tetragonal Ru5GaGe4 (P4/mmm) | r2SCAN meta-GGA | unscreened plasma energy of free electrons 6.04 eV | least unscreened plasma energy over polarisations 5.28 eV | lowest plasmon 20.73 eV | sunlight absorbed by an opaque piece 42 % | daylight through a 10 nm film 27 % | width of hyperbolic range 0.00 eV
Zn5Ga2Al4 (C2/m) | r2SCAN meta-GGA | unscreened plasma energy of free electrons 6.60 eV | least unscreened plasma energy over polarisations 5.61 eV | lowest plasmon 13.69 eV | plasmonic quality −ε1/ε2 at 633 nm 1.2 | sunlight absorbed by an opaque piece 17 % | daylight through a 10 nm film 10 %
orthorhombic Nb14WRh (Cmmm) | r2SCAN meta-GGA | unscreened plasma energy of free electrons 6.02 eV | least unscreened plasma energy over polarisations 5.16 eV | lowest plasmon 10.98 eV | plasmonic quality −ε1/ε2 at 633 nm 0.30 | sunlight absorbed by an opaque piece 30 % | daylight through a 10 nm film 18 %
Ge2AsS2 (C2/m) | r2SCAN+rVV10 | unscreened plasma energy of free electrons 2.45 eV | least unscreened plasma energy over polarisations 0.45 eV | lowest plasmon 18.13 eV | sunlight absorbed by an opaque piece 67 % | daylight through a 10 nm film 54 % | width of hyperbolic range 0.34 eV
monoclinic YPd8Au2 (C2/m) | r2SCAN meta-GGA | unscreened plasma energy of free electrons 3.83 eV | least unscreened plasma energy over polarisations 3.41 eV | plasmonic quality −ε1/ε2 at 633 nm 0.28 | sunlight absorbed by an opaque piece 37 % | daylight through a 10 nm film 22 % | width of hyperbolic range 0.00 eV
cubic SrLaIn4 (F-43m) | r2SCAN meta-GGA | unscreened plasma energy of free electrons 3.87 eV | lowest plasmon 11.38 eV | plasmonic quality −ε1/ε2 at 633 nm 0.27 | sunlight absorbed by an opaque piece 36 % | daylight through a 10 nm film 23 % | mean interband ε2 from 800 to 2500 nm 47
tetragonal Ni2PtZn (I4/mmm) | r2SCAN meta-GGA | unscreened plasma energy of free electrons 5.28 eV | least unscreened plasma energy over polarisations 5.14 eV | plasmonic quality −ε1/ε2 at 633 nm 0.56 | sunlight absorbed by an opaque piece 31 % | daylight through a 10 nm film 21 % | width of hyperbolic range 0.00 eV
Cu2ZrIn (Fm-3m) | r2SCAN meta-GGA | unscreened plasma energy of free electrons 5.22 eV | lowest plasmon 13.82 eV | interband onset 0.55 eV | sunlight absorbed by an opaque piece 51 % | daylight through a 10 nm film 35 % | mean interband ε2 from 800 to 2500 nm 8.9